Zr3AsN3 (P-31m), (2-1-11) surface; r2SCAN; surface energy per unit area: 0.90 J m-2
B5O3N3 (Ama2), (100) surface; r2SCAN; surface energy per unit area: 3.08 J m-2